First-principles data

Formula	Symmetry	Case	Method	Remark	Result
SrErInCl$_{6}$	P$\bar{3}$1c	-	r2SCAN+rVV10 shifted to the HSE06 gap	-	n(E ⊥ c) at 589 nm 1.83; RI at 589 nm (along c) 1.81
TbPd2Ga	Pnma	-	r2SCAN meta-GGA	-	mean atomic volume 18.2 Å^3/atom
Sb4As3	R-3m	(0001) surface	r2SCAN+rVV10	-	work function Φ 4.76 eV
Nb$_{2}$Fe$_{3}$Ni	R$\bar{3}$m	collinear up-up-down state	WC	-	density of electronic states g(E) within roughly 0.2 eV on either side of the Fermi level 1.486 states/eV per atom; spin polarization P close to the Fermi level 5.60 %; maximum atom-resolved spin moment 0.990 μB; total energy with respect to the ferromagnetically initialised state 86.56 meV per Fe atom
InAl$_{4}$N$_{5}$	P2$_{1}$	-	HSE06 hybrid DFT	-	heat of formation -1.18 eV/atom
Si$_{7}$C	Amm2	sheared by +2.25% between the [100] and [001] axes	Tersoff (force field)	-	lowest zone-center optical phonon frequency (negative if imaginary) 180.7 1/cm
VIrAl$_{2}$	P4/mmm	-	PET-OMAD-S (machine-learned potential)	without LO-TO splitting	highest phonon wavenumber at q = 0 (without LO–TO splitting) 395 1/cm
Al<sub>3</sub>GaInP<sub>5</sub>	R3m, no. 160	+2.4% isotropic strain within the (0001) plane	r2SCAN meta-GGA	-	mean atomic volume 22.2 Å^3/atom
Mg$_{2}$Zn$_{3}$Ga$_{8}$	C2/m	-	r2SCAN meta-GGA	-	interband imaginary permittivity ε″ at 3 eV 16; interband imaginary permittivity ε″ at 5 eV 3.2
SrTiO$_{3}$	Imma	Ni at the Ti position (NiTi)	r2SCAN with HSE06 band edges	further charges may be stable; By its imaginary polar vibration the perfect crystal would distort at 0 K, and these numbers are for the undistorted form	unpaired-spin count for q = 0 0.00; unpaired-spin count for q = -2 2
Y$_{3}$Ta$_{3}$NiOsIr$_{4}$Sb$_{6}$	Pmm2	(130) face, non-spin-polarized	r2SCAN meta-GGA	-	surface formation energy 1.74 J/m^2
Sr6AsP3	Cm	-	r2SCAN meta-GGA	doubtful: it relaxed to a cell whose proportions differ from the given one's by over 8%	heat of formation -1.27 eV/atom
Ba$_{4}$Te$_{3}$S	Pmmm	-	r2SCAN+rVV10	-	constant-volume specific heat capacity at 298 K 0.203 J g⁻¹ K⁻¹
NaAu$_{3}$O$_{4}$	C2/m	-	HSE06 hybrid DFT	-	computed minimum direct band gap 1.62 eV; computed energy gap including spin-orbit interaction 0.94 eV
LaCuZn$_{2}$	F$\bar{4}$3m	-	r2SCAN meta-GGA	-	average La Bader charge 1.25 e; average Cu Bader charge -0.59 e; average Zn Bader charge -0.33 e
Co$_{2}$P$_{2}$O$_{7}$	C2/c	-	r2SCAN+U	-	first-neighbor distance r(P–O) 1.50 Å; first-neighbor distance r(Co–O) 1.98 Å
BaSiO$_{3}$	P2$_{1}$2$_{1}$2$_{1}$	-	r2SCAN meta-GGA	-	median of the optical transition energies 11.95 eV
Ta$_{2}$BeNb$_{3}$	R$\bar{3}$m	-	MN12-SX	-	computed electronic band gap 0.00 eV
beta-ZrSi	-	partner: Al(111), face: (0 1 0)	r2SCAN meta-GGA	-	adhesion work on the Al(111) surface (r2SCAN meta-GGA) 2.27 J/m^2; wetting ratio W$_{ad}$/2γ with Al(111) (r²SCAN) 1.20; interfacial energy with Al(111) (r2SCAN) 0.80 J/m^2
CsFeS$_{2}$	Immm	-	HSE06 hybrid DFT	-	computed minimum direct band gap 2.78 eV
Sr3Pd2P3	Cmcm	-	r2SCAN meta-GGA	-	interband imaginary permittivity ε″ at 0.5 eV 11; interband imaginary permittivity ε″ at 0.75 eV 3.5; interband imaginary permittivity ε″ at 1 eV 3.3; interband imaginary permittivity ε″ at 1.25 eV 5.2; interband imaginary permittivity ε″ at 1.5 eV 7.9; interband imaginary permittivity ε″ at 2 eV 8.4
Ce$_{4}$Tm$_{11}$S$_{22}$	C2/m	(20$\bar{1}$) face, top layer S, then CeS (out of CeS$_{3}$) and Tm	r2SCAN meta-GGA	-	work function Φ 3.38 eV
MgV$_{2}$Se$_{4}$	Fd$\bar{3}$m	-	r2SCAN meta-GGA	-	D$_{calc}$ 4.712 g/cc; average nearest-neighbour interatomic distance 2.543 Å; unit cell dimension a 10.76 Å; ⟨d$_{NN}$⟩ (Se site, 4-fold coordination) 2.568 Å
Y$_{5}$Co	C2/m	-	r2SCAN meta-GGA	metallic, and in good metals electrons carry most of the heat	B/G 1.56; longitudinal wave velocity 4.08 km/s; transverse sound velocity 2.40 km/s; v$_{m}$ 2.66 km/s; T$_{Debye}$ 258 K; κ$_{L}$,min 0.52 W/(m·K)